Calculated properties

- MgO (magnesium monoxide), gallium atom occupying a magnesium lattice site (GaMg): HSE06 spin magnetic moment in the +1 charge state 0 μ_B, spin magnetic moment in the -1 charge state 0 μ_B
- baddeleyite (zirconium(IV) oxide), gallium atom occupying a zirconium lattice site (GaZr): HSE06 spin magnetic moment in the 0 charge state 1 μ_B, spin magnetic moment in the -1 charge state 0 μ_B
- 2H-MoS2 in P63/mmc, Re on Mo's site next to interstitial H: HSE06 spin magnetic moment in the +2 charge state 0 μ_B, spin magnetic moment in the 0 charge state 0 μ_B
- 4H-carborundum in P6_3mc, carbon–magnesium defect pair (C_i–Mg_Si): HSE06 (remark: Mg_Si–C_i can rearrange into a lower defect) spin magnetic moment in the +1 charge state 1 μ_B, spin magnetic moment in the 0 charge state 0 μ_B, spin magnetic moment in the -1 charge state 1 μ_B, spin magnetic moment in the -2 charge state 0 μ_B
- monoclinic hafnium(IV) oxide in P2_1/c, nitrogen atom occupying an oxygen lattice site (NO): HSE06 spin magnetic moment in the +4 charge state 1 μ_B, spin magnetic moment in the +2 charge state 1 μ_B, spin magnetic moment in the -1 charge state 0 μ_B
- AlN (aluminium nitride), arsenic atom occupying a nitrogen lattice site (AsN): HSE06 (remark: As_N can rearrange into a lower defect) spin magnetic moment in the +3 charge state 1 μ_B, spin magnetic moment in the +1 charge state 1 μ_B, spin magnetic moment in the 0 charge state 0 μ_B
- rutile germanium(IV) oxide in P4_2/mnm, nitrogen–gallium defect pair (NO–GaGe): HSE06 spin magnetic moment in the -1 charge state 1 μ_B, spin magnetic moment in the -2 charge state 0 μ_B
- zircon (ZrSiO4), yttrium–fluorine defect pair (YZr–FO): HSE06 (remark: the host may rearrange around F_O–Y_Zr(-2)) spin magnetic moment in the -2 charge state 0 μ_B
- α-tin(II) oxide in P4/nmm, tin divacancy (VSn–VSn): HSE06 (remark: the host may rearrange around v_Sn–v_Sn(-2)) spin magnetic moment in the -2 charge state 0 μ_B
- GaN (gallium mononitride), beryllium–scandium defect pair (Be_i–Sc_Ga): HSE06 spin magnetic moment in the +2 charge state 0 μ_B
- ordered Hf0.5Zr0.5O2 in Pc, scandium–magnesium defect pair (ScHf–MgHf), atomically ordered alloy: HSE06 (remark: the host may rearrange around Mg_Hf–Sc_Hf(+2); another spin is within 0.1 eV) spin magnetic moment in the +2 charge state 3 μ_B
- zinc-blende SiGe in F-43m, Sn on Ge's site next to Sn on Ge's site, an ordered alloy: HSE06 (remark: Sn_Ge–Sn_Ge(0) can rearrange into a lower defect) spin magnetic moment in the 0 charge state 0 μ_B
- tetragonal HfSiO4 (hafnium(IV) silicate) in I4_1/amd, phosphorus–aluminum defect pair (PSi–AlSi): HSE06 (remark: Al_Si–P_Si(-4) has rearranged away from the named sites; some electrons of Al_Si–P_Si(-4) may be the host's own) spin magnetic moment in the -4 charge state 0 μ_B
- α-aluminum(III) oxide in R-3c, hydrogen–carbon defect pair (H_i–C_O): HSE06 spin magnetic moment in the 0 charge state 1 μ_B